Pd$_2$RhS$_4$ (Imma) was studied in r2SCAN, where its optical absorption per unit volume of a small spherical particle in water between 400 and 700 nm equals 16 μm²/μm³ and its optical absorption per unit volume of a small spherical particle in water between 700 and 1350 nm equals 5.3 μm²/μm³.
Within r2SCAN, a (110) slab of Ni$_2$AuCu (P4mm) (3.8 Å film) is found to have a N(E) within ~0.2 eV of E$_F$ of 0.653 states/eV per atom, a spin polarisation near the Fermi level of -43.40 % and a largest atomic spin magnetic moment of 0.718 μB.
A (110) slab of Pd$_2$AuCu$_3$ (P4/mmm) (4.3 Å film) was studied in r2SCAN, where its average nearest-neighbor distance equals 2.535 Å, its film thickness t from the outermost nuclear positions equals 2.507 Å and its shortest interatomic distance d$_{min}$ equals 2.521 Å.
LaBi(100) [Fm-3m]/NbTe$_4$(100) [P4/mcc] was studied in r2SCAN+rVV10, where its work of separation (WoS) equals 0.734 J m-2, its shortest interfacial contact distance equals 3.04 Å and its contact potential difference (CPD) equals -1.07 eV.
Y$_4$SnTe$_2$Se (P2/m) was studied in r2SCAN+rVV10, where its density of states at the Fermi level equals 0.37 per eV per atom.
SrPd$_2$As$_2$ (I4/mmm) was studied in r2SCAN, where its B$_0$ equals 90 GPa.
AlC$_3$NH$_8$Cl$_2$ (P-1) was studied in r2SCAN+rVV10, where its energy separation between the two highest valence bands equals 0.10 eV.
Within r2SCAN, Pr$_2$Ti$_2$O$_5$S$_2$ (I4/mmm) is found to have an average energy of the polar longitudinal-optic modes of 57 meV.